Computed values

With DFT-PBEsol, we obtain for ZrAgSi2 (P4/nmm) a unit-cell volume (Z = 2) of 132.3 Å³.

Calculations on tetragonal PbTiO3 with DFT (LDA) yield a unit cell volume of 60.00 Å³ and a number of formula units Z of 1.

With r²SCAN+rVV10, we obtain for Ba6Ge2ON (Fm-3m) a volume of the unit cell of 1248 Å³ and a number of atoms in the cell of 40.

With DFT (r2SCAN), we obtain for Ba2O(SO4) (Ibam) a unit cell volume of 641.9 Å³ and a number of formula units Z of 4.

Calculations on CoNi4Si10 (R-3m) with DFT (r2SCAN) yield a volume of the unit cell (hexagonal axes, Z = 3) of 576.1 Å³.

Calculations on ordered Li2Zr0.5Ti0.5SiO5 (P4mm) with PET-OMat-S (machine-learned potential) yield a conventional cell volume (18 atoms) of 195.1 Å³ and a volume per atom of 10.84 Å³.

With DFT-PBEsol, we obtain for MgSiSb2 (Pna21) a conventional cell volume of 479.1 Å³ and a number of formula units Z of 4.

With DFT (r2SCAN), we obtain for Rh4Sn3Si (Pm) a unit cell volume of 141.0 Å³ and a number of formula units Z of 1.

Calculations on Cu2SbFe3O8 (R-3m) with PBE+U yield a unit cell volume (hexagonal axes) of 489.7 Å³ and a number of formula units Z of 3.

Calculations on LiMgAuSn (F-43m) with DFT (r2SCAN) yield a volume of the conventional unit cell of 290.9 Å³, a number of formula units Z of 4 and a volume per atom of 18.18 Å³.

Calculations on Cu2MgHfO4 (P-3m1) with MACE-MPA-0 (machine-learned potential) yield a unit-cell volume (8 atoms) of 105.5 Å³.

Calculations on RuCoNiSi6 (P3m1) with PET-OMat-S (machine-learned potential) yield a cell volume V (9 atoms) of 124.1 Å³.

With DFT-PBE, we obtain for Ge3SiO8 (P2) a unit cell volume of 109.3 Å³ and a number of formula units Z of 1.

Calculations on MgIr2Ga (Fm-3m) with DFT (r2SCAN) yield a unit cell volume of 224.8 Å³ and a number of atoms in the cell of 16.

Calculations on CdThV2O8 (I-4m2) with DFT (r2SCAN) yield a unit-cell volume of 335.5 Å³ and a number of formula units Z of 2.

With PET-OMAD-S (machine-learned potential), we obtain for KLaTi2O6 (Amm2) a unit cell volume (20 atoms) of 239.7 Å³.

Calculations on GeSi3 (Pmn21) with DFT-PBE yield a unit-cell volume of 169.0 Å³, a number of formula units Z of 2 and a volume per atom of 21.13 Å³.

Calculations on SrMnTc2O6 (P42/nmc) with r²SCAN+U yield a unit cell volume (Z = 4) of 463.6 Å³.

With DFT-PBEsol, we obtain for Si2GeN4 (P21/m) a unit cell volume (14 atoms) of 155.2 Å³.

Calculations on Ba2Mn5C4 (Fmm2) with DFT-PBE yield a unit-cell volume of 572.0 Å³ and a number of formula units Z of 4.

With hybrid DFT (HSE06), we obtain for In3Cr2NiO6 (C2/m) (remark: not the ground state) a unit-cell volume of 301.3 Å³ and a number of atoms in the cell of 24.

Calculations on YCu4Al8 (I4/mmm) with PET-OMAD-S (machine-learned potential) yield a unit cell volume (Z = 2) of 387.2 Å³.

With DFT-PBE, we obtain for Rb3AuO2 (R-3c) a volume of the conventional unit cell (hexagonal axes, Z = 6) of 947.1 Å³.

Calculations on Ba2ZrPbO6 (P4/mmm) with MACE-MPA-0 (machine-learned potential) yield a cell volume V of 159.3 Å³ and a number of atoms in the cell of 10.

With r²SCAN+rVV10, we obtain for Sm2CuS (Cmcm) a unit cell volume of 365.4 Å³, a number of atoms in the cell of 16 and a volume per atom of 22.84 Å³.

With DFT (r2SCAN), we obtain for Ca4Ag3Sn (R-3m) a cell volume V (hexagonal axes) of 618.5 Å³ and a number of atoms in the cell of 24.

Calculations on HfZr3Nb8 (R3m) with DFT (r2SCAN) yield a unit cell volume (hexagonal axes) of 722.5 Å³, a number of formula units Z of 3 and a volume per atom of 20.07 Å³.

With DFT (r2SCAN), we obtain for HfZr2Ir3 (Cmcm) a unit cell volume (24 atoms) of 433.0 Å³.

Calculations on Hf2ZrTi3N6 (C2/m) with DFT-PBEsol yield a unit-cell volume of 250.9 Å³ and a number of atoms in the cell of 24.

With DFT (r2SCAN), we obtain for Hf2Hg (P63/mmc) a volume of the conventional unit cell (Z = 2) of 131.8 Å³.

With MACE-MPA-0 (machine-learned potential), we obtain for ordered Cs0.5Rb0.5Cl0.5I0.5 (P4mm) a volume of the unit cell of 197.9 Å³ and a number of atoms in the cell of 4.

Calculations on PtSbSe (Pmn21) with DFT (r2SCAN) yield a unit cell volume (6 atoms) of 135.6 Å³ and a volume per atom of 22.61 Å³.